Simulation summary

As₄S₄·2H₂O in C2, #5 / r2SCAN+D4 / unit cell volume: 553.3 Å³ / number of formula units Z: 2
GaAl5P6 in P3m1 / SevenNet-l3i5 (machine-learned potential) / unit cell volume (12 atoms): 250.2 Å³ / volume per atom: 20.85 Å³
CoSc2CrO6 in R3 / DFT-PBE / unit cell volume (hexagonal axes, 30 atoms): 311.4 Å³
O₆RaSrTh₂ in P2₁/m, #11 / DFT-r2SCAN / unit cell volume (Z = 2): 360.6 Å³
BeO₃Zn₂ in Imm2, #44 / MACE-MPA-0+D3(BJ) (machine-learned potential) / unit cell volume: 121.1 Å³ / number of atoms in the cell: 12
Ni₆SiZr₂ in C2/m, #12 / DFT-r2SCAN / unit cell volume: 229.3 Å³ / number of atoms in the cell: 18
NiPd₄ in Immm, #71 / DFT-PBEsol / unit cell volume: 138.6 Å³ / number of formula units Z: 2 / volume per atom: 13.86 Å³
AlLuO3 in R-3c / DFT-PBEsol / unit cell volume (hexagonal axes, 30 atoms): 378.6 Å³
InScSe₃ in P3̄m1, #164 / r2SCAN+rVV10 / unit cell volume (Z = 2): 270.9 Å³
SbNbO4 in Cmmm / PET-OMat-S (machine-learned potential) / unit cell volume (12 atoms): 166.9 Å³
MgGeO3 in C2/m / MACE-MPA-0+D3(BJ) (machine-learned potential) / unit cell volume (Z = 4): 204.1 Å³
tetragonal MoO₄Sr / PET-OMAD-S (machine-learned potential) / unit cell volume (Z = 4): 344.6 Å³
AsSeI in P21/m / rev-vdW-DF2 / unit cell volume (Z = 2): 187.0 Å³
orthorhombic SiS2 in Ibam / rev-vdW-DF2 / unit cell volume: 288.7 Å³ / number of formula units Z: 4 / volume per atom: 24.06 Å³
BBa₃O₃P in P6₃/mmc, #194 / PBEsol+D3(BJ) / unit cell volume: 334.9 Å³ / number of formula units Z: 2
Cd₂SSe in P3m1, #156 / DFT-PBEsol / unit cell volume (4 atoms): 106.0 Å³
CuIr in P4/mmm, #123 / SevenNet-l3i5 (machine-learned potential) / unit cell volume: 27.15 Å³ / number of atoms in the cell: 2
FeGa₃Rh₂ in P4/mmm, #123 / PET-OMat-S (machine-learned potential) / unit cell volume (6 atoms): 79.88 Å³ / volume per atom: 13.31 Å³
body-centered cubic Li / AM05 / unit cell volume: 41.26 Å³ / number of atoms in the cell: 2
Al₂O₇Si₂ in C2/m, #12 / DFT-PBEsol / unit cell volume (Z = 2): 215.3 Å³
O3-NaTiO2 in R-3m / SevenNet-0 (machine-learned potential) / unit cell volume (hexagonal axes): 130.5 Å³ / number of atoms in the cell: 12 / volume per atom: 10.87 Å³
cubic ClNaO₃ / vdW-DF3-opt2 / unit cell volume (Z = 4): 279.0 Å³
F₇Rb₂Tc in Pmmn, #59 / DFT-r2SCAN / unit cell volume (Z = 2): 360.4 Å³
CsCl-type GaRu / optB88-vdW / unit cell volume (2 atoms): 27.82 Å³